Simulation summary

crystal & symmetry & theory & remark & result \\
\hline
Ti6IrCo & I4/mmm & r2SCAN & another spin order may be lower & magnetic moment per formula unit 1.20 μB \\
CuIrO4 & Cmmm & r2SCAN & - & total magnetic moment 0.00 μB/formula unit \\
RbKO & F-43m & HSE06 & - & magnetic moment per formula unit 0.00 μB \\
Mg$_{3}$V$_{2}$O$_{8}$ & Cmce & r2SCAN & - & total spin moment 0.00 μB/formula unit \\
V$_{4}$Pt$_{5}$Zn & P4/mmm & r2SCAN & - & magnetic moment per formula unit 0.00 μB \\
CsCa(N3)3·H2O & P-1 & r2SCAN & - & net magnetic moment 0.00 μB/formula unit \\
Mg$_{4}$SnGe$_{11}$Se$_{24}$ & P312 & r²SCAN+rVV10 & - & magnetic moment 0.00 μB per formula unit \\
VCrAl & I4mm & r2SCAN & - & net magnetic moment 0.00 μB per formula unit \\
PtTe & R-3m & r²SCAN+D4 & - & net magnetic moment 0.00 μB per formula unit \\
Sc2MnFeAu8 & I4/mmm & rVV10 & another spin order may be lower & total magnetic moment per formula unit 6.94 μB \\
MgPdCd$_{2}$ & I4/mmm & r2SCAN & - & net magnetic moment 0.00 μB/formula unit \\
antiperovskite Li$_{3}$OBr & Pm$\bar{3}$m & r2SCAN & - & magnetic moment per formula unit 0.00 μB \\
Hf3ZrMn2GaSb2 & Amm2 & PBEsol & not the ground state & net moment per formula unit 6.20 μB \\
MnIn$_{12}$ & Im$\bar{3}$ & r2SCAN & - & total magnetic moment 0.00 μB per formula unit \\
HfTaWB$_{2}$ & P4/mbm & r2SCAN & - & total magnetic moment 0.00 μB per formula unit \\
MnReO$_{4}$ & P$\bar{1}$ & r²SCAN+U & - & net moment m per formula unit 0.00 Bohr magnetons \\
PbSn3O8 & P-3m1 & r²SCAN+rVV10 & - & magnetic moment 0.00 μB/formula unit \\
CoRh & Cmcm & TPSS & not the ground state & total magnetic moment 2.67 μB per formula unit \\
Tl$_{3}$SbS$_{3}$ & R3m & r²SCAN+rVV10 & - & magnetic moment per formula unit 0.00 μB \\
Hg2SbOF6 & Fd-3m & r²SCAN+rVV10 & - & total spin moment 0.00 μB per formula unit \\
Ti$_{3}$VC$_{4}$ & Cmmm & PBEsol & - & total magnetic moment 0.00 μB per formula unit \\
rock salt ScSb & - & r2SCAN & - & net magnetic moment 0.00 μB/formula unit \\
Li$_{3}$Mg$_{12}$FeO$_{16}$ & Im$\bar{3}$m & r²SCAN+U & the magnetic order is undecided & total magnetic moment per formula unit 3.00 μB \\
Mn$_{2}$ZnGa & Fm$\bar{3}$m & HSE06 & another spin order may be lower & magnetic moment 7.80 μB per formula unit \\